[HSE06] KC3O4N3 (C2/m), interstitial H atom: transition level above valence band (+1/0) = 0.68 eV, transition level below conduction band (+1/0) = 0.92 eV